Task: estimate the hybrid DFT (HSE06) result for Al2SiTe (space group I-42d, no. 122).
Answer: lattice thermal conductivity κa at 300 K (Boltzmann transport, HSE06 hybrid functional) 16.50 W/(m·K), bb component of the lattice thermal conductivity tensor at 300 K (BTE with HSE06 force constants) 16.50 W/(m·K), c-axis lattice thermal conductivity at 300 K from the Boltzmann transport equation with HSE06 15.06 W/(m·K), Λ50 at 300 K (phonon BTE, HSE06) 193.2 nm, average lattice thermal conductivity without isotope scattering at 300 K from the Boltzmann transport equation using HSE06 16.82 W/(m·K) and relative weight of the four-phonon channel in the scattering of phonons that carry heat, from HSE06-based Boltzmann transport at 300 K 7.7 %

Q: What does hybrid DFT (HSE06) give for calcium pyroantimonate (space group Imma, no. 74)?
A: The lattice thermal conductivity κa at 300 K (Boltzmann transport, HSE06 hybrid functional) is 2.75 W/(m·K), the bb component of the lattice thermal conductivity tensor at 300 K (BTE with HSE06 force constants) is 3.28 W/(m·K), the c-axis lattice thermal conductivity at 300 K from the Boltzmann transport equation with HSE06 is 2.41 W/(m·K), the Λ50 at 300 K (phonon BTE, HSE06) is 12.7 nm, the average lattice thermal conductivity without isotope scattering at 300 K from the Boltzmann transport equation using HSE06 is 2.82 W/(m·K) and the relative weight of the four-phonon channel in the scattering of phonons that carry heat, from HSE06-based Boltzmann transport at 300 K is 24.0 %.

Task: estimate the hybrid DFT (HSE06) result for LaSiBO5 (space group P3_121, no. 152).
Answer: lattice thermal conductivity κa at 300 K (Boltzmann transport, HSE06 hybrid functional) 3.39 W/(m·K), bb component of the lattice thermal conductivity tensor at 300 K (BTE with HSE06 force constants) 3.39 W/(m·K), c-axis lattice thermal conductivity at 300 K from the Boltzmann transport equation with HSE06 5.93 W/(m·K), Λ50 at 300 K (phonon BTE, HSE06) 43.4 nm, average lattice thermal conductivity without isotope scattering at 300 K from the Boltzmann transport equation using HSE06 4.27 W/(m·K) and relative weight of the four-phonon channel in the scattering of phonons that carry heat, from HSE06-based Boltzmann transport at 300 K 5.6 %

Task: estimate the hybrid DFT (HSE06) result for ordered Sn0.5Ge0.25Si0.25 (space group I-42d, no. 122).
Answer: lattice thermal conductivity κa at 300 K (Boltzmann transport, HSE06 hybrid functional) 62.94 W/(m·K), bb component of the lattice thermal conductivity tensor at 300 K (BTE with HSE06 force constants) 62.94 W/(m·K), c-axis lattice thermal conductivity at 300 K from the Boltzmann transport equation with HSE06 59.80 W/(m·K), Λ50 at 300 K (phonon BTE, HSE06) 2159.4 nm, average lattice thermal conductivity without isotope scattering at 300 K from the Boltzmann transport equation using HSE06 70.47 W/(m·K) and relative weight of the four-phonon channel in the scattering of phonons that carry heat, from HSE06-based Boltzmann transport at 300 K 19.5 %